Ba2Hf3S8 (C2/m) by r2SCAN+rVV10 => mean Bader charge (Ba) 1.53 e, mean Bader charge (Hf) 2.27 e, mean Bader charge (S) -1.23 e
Cu3AsS4 (I-42m) by DFT-r2SCAN => mean Bader charge (Cu) 0.57 e, mean Bader charge (As) 1.00 e, mean Bader charge (S) -0.68 e
Ca5Mg4 (I4/mmm) by DFT-r2SCAN => mean Bader charge (Ca) 1.07 e, mean Bader charge (Mg) -1.10 e
FeCo (Cmmm) by DFT-r2SCAN => mean Bader charge (Fe) 0.17 e, mean Bader charge (Co) -0.17 e
La2NiCu3Ga4 (P-4m2) by DFT-r2SCAN => mean Bader charge (La) 1.54 e, mean Bader charge (Ni) -0.54 e, mean Bader charge (Cu) -0.55 e, mean Bader charge (Ga) -0.22 e
Ca2Mn2Si4O11(OH)4·2H2O (C2) by r2SCAN+U => mean Bader charge (Ca) 1.67 e, mean Bader charge (Mn) 1.90 e, mean Bader charge (H) 0.62 e, mean Bader charge (Si) 3.32 e, mean Bader charge (O) -1.49 e
C5H5O4Cl (P-1) by r2SCAN+rVV10 => mean Bader charge (C) 0.70 e, mean Bader charge (H) 0.33 e, mean Bader charge (O) -1.24 e, mean Bader charge (Cl) -0.20 e
YSn2Bi (P4/mmm) by r2SCAN+rVV10 => mean Bader charge (Y) 1.60 e, mean Bader charge (Sn) -0.44 e, mean Bader charge (Bi) -0.72 e
cotunnite-type CaH2 (Pnma) by DFT-r2SCAN => mean Bader charge (Ca) 1.48 e, mean Bader charge (H) -0.74 e
YNi3Al9 (R32) by DFT-r2SCAN => mean Bader charge (Y) 1.50 e, mean Bader charge (Ni) -3.81 e, mean Bader charge (Al) 1.16 e
Nb3NiC (Cmcm) by DFT-r2SCAN => mean Bader charge (Nb) 1.11 e, mean Bader charge (Ni) -1.39 e, mean Bader charge (C) -1.95 e
CdCl2-type nickel dioxide by r2SCAN+U+rVV10 => mean Bader charge (Ni) 1.54 e, mean Bader charge (O) -0.77 e
HoZn3 (Pnma) by DFT-r2SCAN => mean Bader charge (Ho) 1.51 e, mean Bader charge (Zn) -0.50 e
BaMgSn (Pnma) by DFT-r2SCAN => mean Bader charge (Ba) 1.17 e, mean Bader charge (Mg) 1.33 e, mean Bader charge (Sn) -2.50 e
SbSe (P-3m1) by r2SCAN+rVV10 => mean Bader charge (Sb) 0.67 e, mean Bader charge (Se) -0.67 e
HfZn3 (P63/mmc) by DFT-r2SCAN => mean Bader charge (Hf) 1.41 e, mean Bader charge (Zn) -0.47 e
Sc8Ru2Sn (Imm2) by DFT-r2SCAN => mean Bader charge (Sc) 1.27 e, mean Bader charge (Ru) -3.79 e, mean Bader charge (Sn) -2.56 e
Ag2Al2GeS6 (C2/m) by DFT-r2SCAN => mean Bader charge (Ag) 0.44 e, mean Bader charge (Al) 2.37 e, mean Bader charge (Ge) 1.47 e, mean Bader charge (S) -1.18 e
Hf4FeRu3 (Pmmm) by DFT-r2SCAN => mean Bader charge (Hf) 1.51 e, mean Bader charge (Fe) -1.12 e, mean Bader charge (Ru) -1.64 e
In2Te2Se (Cc) by r2SCAN+rVV10 => mean Bader charge (In) 0.89 e, mean Bader charge (Te) -0.52 e, mean Bader charge (Se) -0.74 e
C4N4Te (P212121) by r2SCAN+rVV10 => mean Bader charge (C) 0.88 e, mean Bader charge (N) -1.24 e, mean Bader charge (Te) 1.42 e
CuNiCoF6 (C2/c) by r2SCAN+U => mean Bader charge (Cu) 1.44 e, mean Bader charge (Ni) 1.49 e, mean Bader charge (Co) 1.55 e, mean Bader charge (F) -0.75 e
CsRbGeTe3 (C2/m) by r2SCAN+rVV10 => mean Bader charge (Cs) 0.78 e, mean Bader charge (Rb) 0.80 e, mean Bader charge (Ge) 0.48 e, mean Bader charge (Te) -0.69 e
CrMnAs2 (P-3m1) by DFT-r2SCAN => mean Bader charge (Cr) 0.98 e, mean Bader charge (Mn) 0.95 e, mean Bader charge (As) -0.96 e
LaCu2Ga5 (Immm) by DFT-r2SCAN => mean Bader charge (La) 1.49 e, mean Bader charge (Cu) -0.48 e, mean Bader charge (Ga) -0.11 e
Tl2GaCrO6 (C2/m) by DFT-r2SCAN => mean Bader charge (Tl) 1.59 e, mean Bader charge (Ga) 2.01 e, mean Bader charge (Cr) 1.89 e, mean Bader charge (O) -1.18 e
La3NiSn3 (C2/m) by DFT-r2SCAN => mean Bader charge (La) 1.33 e, mean Bader charge (Ni) -0.74 e, mean Bader charge (Sn) -1.08 e
Li2Mn3F8 (P-1) by r2SCAN+U => mean Bader charge (Li) 0.92 e, mean Bader charge (Mn) 1.65 e, mean Bader charge (F) -0.85 e
Sc2Co3Si (P63/mmc) by DFT-r2SCAN => mean Bader charge (Sc) 1.49 e, mean Bader charge (Co) -0.70 e, mean Bader charge (Si) -0.87 e
Pd6Au3Zn (P21/m) by DFT-r2SCAN => mean Bader charge (Pd) -0.05 e, mean Bader charge (Au) -0.10 e, mean Bader charge (Zn) 0.57 e
CuP4Se4I (Cmce) by r2SCAN+rVV10 => mean Bader charge (Cu) 0.35 e, mean Bader charge (P) 0.24 e, mean Bader charge (Se) -0.23 e, mean Bader charge (I) -0.42 e
Y2NbIr4Si3 (P-4m2) by DFT-r2SCAN => mean Bader charge (Y) 1.81 e, mean Bader charge (Nb) 1.23 e, mean Bader charge (Ir) -1.80 e, mean Bader charge (Si) 0.78 e